{"compound": "ScOs2", "space_group": "P63/mmc", "method": "B3LYP", "unit-cell volume (12 atoms) [Å³]": 203.0}
{"compound": "BiIn2As", "space_group": "I-42d", "method": "r2SCAN+rVV10", "unit-cell volume [Å³]": 521.4, "number of atoms in the cell": 16}
{"compound": "In2PAs", "space_group": "R3m", "method": "PBE", "unit-cell volume (hexagonal axes) [Å³]": 671.8, "number of formula units Z": 6}
{"compound": "C3H5NS2", "space_group": "P-1", "method": "r2SCAN+rVV10", "unit-cell volume [Å³]": 238.3, "number of atoms in the cell": 22}
{"compound": "Li", "space_group": "I4/mmm", "method": "r2SCAN", "unit-cell volume [Å³]": 41.90, "number of atoms in the cell": 2}
{"compound": "In5Sb3Te3", "space_group": "Pmm2", "method": "r2SCAN", "unit-cell volume [Å³]": 403.8, "number of atoms in the cell": 11}
{"compound": "AlB2-type VB2", "space_group": "P6/mmm", "method": "PBEsol", "unit-cell volume [Å³]": 23.00, "number of atoms in the cell": 3}
{"compound": "Mn4ZrP2", "space_group": "Cmmm", "method": "r2SCAN", "unit-cell volume (14 atoms) [Å³]": 185.4}